r2SCAN predicts that Ga3Ir2RuSc3 (space group P-62m, #189) has a volume of the unit cell (9 atoms) of 149.0 Å³.
r2SCAN gives Ni3HgSnS2 (space group R-3m) a volume of the unit cell (hexagonal axes, Z = 3) of 341.2 Å³.
MACE-MPA-0 (machine-learned potential) predicts that Ga4Co3 (space group C2/m, #12) has a volume of the unit cell (14 atoms) of 185.5 Å³.
HSE06 predicts that InMg2Rh3 (space group P4/mmm, #123) has a volume of the unit cell of 91.45 Å³, a number of formula units Z of 1 and a volume per atom of 15.24 Å³.